Calculated properties

Calculations on FeSi-type RhSn (600 K) with r2SCAN meta-GGA yield a frequency below which heat is carried (50%) of 59 cm-1 and a frequency below which heat is carried (90%) of 145 cm-1. Calculations on orthorhombic AsCaNaO₄ (Pnma) with r2SCAN meta-GGA yield a static permittivity of 6. With r2SCAN meta-GGA, we obtain for tetragonal Al₃Ge₃Nb₂Ni₄ (I4/mmm) (at p = 20 GPa) (remark: without LO-TO splitting) a top optical phonon of 392 cm-1. With r2SCAN meta-GGA, we obtain for monoclinic Ag₂Ca₈Pt (C2/m) a mean Bader charge (Ca) of 1.14 e, a mean Bader charge (Pt) of -3.57 e and a mean Bader charge (Ag) of -2.76 e. With r2SCAN meta-GGA, we obtain for rhombohedral B₆Ba₇HfO₁₈ (R3̄) an electronic permittivity of 3.12, an ionic permittivity of 9.05, a refractive index of 1.77, a birefringence of 0.012, a reflectance below the gap of 0.077 and an electronic polarisability of 47.6 Å³ per formula unit. Calculations on tetragonal Ga₂La₂Rh₅Sn (P4/mbm) with r2SCAN meta-GGA yield a states at the Fermi level per eV per atom of its element (Sn 5p) of 0.29. Calculations on orthorhombic F₃Tl (Pnma) with r2SCAN meta-GGA yield a hole mass (along b) of 3.2 m_e, a hole mass (along a) of 21 m_e and a hole mass (along c) of 41 m_e. Calculations on rhombohedral Cu₆NiZn₁₂ (R3̄) with r2SCAN meta-GGA yield a calculated band gap of 0.0 eV. With r2SCAN meta-GGA, we obtain for tetragonal AgMo₂O₈Sb (I4̄) an electron mass (in the ab plane) of 1.1 m_e and an electron mass (along c) of 50 m_e. Calculations on Sc2IrGa5 (I4/mmm) with r2SCAN meta-GGA yield a states at Fermi level with spin-orbit coupling of 0.43 per eV per atom. Calculations on hexagonal NbS (P6̄m2) (+2% biaxial strain parallel to (101̄0)) with DFT (PBEsol) yield a lowest optical phonon at the zone centre (negative if imaginary) of 343.6 cm⁻¹. Calculations on Ru2CrSb (Fm-3m) with r2SCAN meta-GGA yield a states at the Fermi level per eV per atom of its element (Ru 4d) of 0.81, a states at the Fermi level per eV per atom of its element (Cr 3d) of 1.25, a states at the Fermi level per eV per atom of its element (Sb 5s) of 0.007 and a states at the Fermi level per eV per atom of its element (Sb 5p) of 0.098. Calculations on the (331) surface of Pd2CuSb (Fm-3m) with r2SCAN meta-GGA yield a surface energy of 0.9 J/m2. With HSE06 hybrid DFT, we obtain for orthorhombic B₆N₄O₃ (Fdd2) a calculated band gap of 5.8 eV. With HSE06 hybrid DFT, we obtain for tetragonal Cu₄Si (I4/m) (+2.25% [001] uniaxial strain, lateral dimensions fixed) a calculated band gap of 0.0 eV. With DD-RSH-CAM, we obtain for tetragonal GeS₂ (I4̄2d) (uniaxially strained by +2.4% along [110]) a calculated band gap of 4.3 eV. Experimentally, unstrained GeS2 (amorphous, glass) has an optical gap of 3.2 eV (approximate).